At the r2SCAN meta-GGA level, Ni6GaSb (P4/mmm) shows a Vzz(Ga) of -0.32 ×10²¹ V/m², an asymmetry parameter of the electric field gradient at Ga of 0.00, an absolute value of the nuclear quadrupole coupling constant of gallium of 1.30 MHz, a position of the highest-frequency peak in the gallium NQR spectrum of 0.652 MHz, a Vzz(Sb) of 3.26 ×10²¹ V/m² and an asymmetry parameter of the electric field gradient at Sb of 0.00.
At the HSE06 hybrid DFT level, BaCa4Cu2N4 (P4/ncc) shows a calculated energy gap of 1.16 eV.